Simulation summary

According to r2SCAN+rVV10, CaBe2N2 (I4/mcm) has a density of 2.75 g/cm³, an energy above competing phases of -91 meV/atom and a cohesive energy of 5.23 eV/atom.
According to r²SCAN, TiTaB (Cmcm) has a density of 10.11 g/cm³, an energy above competing phases of 73 meV/atom, a cohesive energy of 6.82 eV/atom and a states at Fermi level of 0.91 per eV per atom.
At the r²SCAN level, NaHg4F5 (I4/mmm) shows a density of 9.02 g/cm³, an energy above competing phases of 93 meV/atom and a cohesive energy of 2.32 eV/atom.
At the r2SCAN+U level, KMnO2 (Pmmn) shows a density of 3.96 g/cm³.
According to r²SCAN, Na3BiMg2O6 (C2/m) has a density of 5.09 g/cm³, an energy above competing phases of -15 meV/atom and a cohesive energy of 4.19 eV/atom.
According to vdW-DF3-opt2, SbTeBr (P3m1) has a density of 5.57 g/cm³ and an energy above competing phases of -37 meV/atom.
At the r2SCAN+rVV10 level, BaTaS3 (P6_3/mmc) shows a density of 5.94 g/cm³, a cohesive energy of 5.74 eV/atom and a states at Fermi level of 0.22 per eV per atom. Experiment gives it a density of 5.8 g/cm³ (hexagonal, BaVS3 type).
At the PBE level, half-Heusler LiGaSi shows a density of 3.43 g/cm³, an energy above competing phases of 51 meV/atom and a cohesive energy of 3.10 eV/atom.
At the r²SCAN level, AlTiMoO6 (Cmmm) shows a density of 4.89 g/cm³, an energy above competing phases of 27 meV/atom and a cohesive energy of 6.26 eV/atom.
At the r2SCAN+U level, MnWO4 (C2) shows a density of 6.15 g/cm³ and an energy above competing phases of 49 meV/atom. When MnWO4 (monoclinic, P2/c) is measured, the density is 7.2 g/cm³ (298 K).
According to r²SCAN, CoGeN2 (Pna2_1) has a density of 5.92 g/cm³, an energy above competing phases of 18 meV/atom and a cohesive energy of 4.63 eV/atom.
At the r2SCAN+U level, KScV3O5 (Pm) shows a density of 4.59 g/cm³ and an energy above competing phases of 31 meV/atom.
According to r²SCAN, Sr2Bi2O3S2 (C2) has a density of 6.16 g/cm³, an energy above competing phases of 77 meV/atom and a cohesive energy of 4.33 eV/atom.
According to r²SCAN, Na2ZnGeO4 (Pc) has a density of 3.89 g/cm³, an energy above competing phases of -20 meV/atom and a cohesive energy of 4.25 eV/atom.
At the r²SCAN level, Sc3Cu2AuSi3 (P-62m) shows a density of 6.14 g/cm³, an energy above competing phases of 40 meV/atom, a cohesive energy of 4.84 eV/atom and a states at Fermi level of 0.26 per eV per atom.
At the r²SCAN level, K2MgPd2 (P2_1/m) shows a density of 2.77 g/cm³, an energy above competing phases of 64 meV/atom, a cohesive energy of 2.61 eV/atom and a states at Fermi level of 0.42 per eV per atom.